First-principles data

At the r2SCAN level, MnBaN2 (No. 122) (remark: the magnetic order is undecided) shows a magnetic moment of 3.0 μB per formula unit.